DFT results

We ran r2SCAN on LiNi4P4Sr (P4/mmm, no. 123) and found that its unit-cell volume (Z = 1) is 147.8 Å³ and its volume per atom is 14.78 Å³.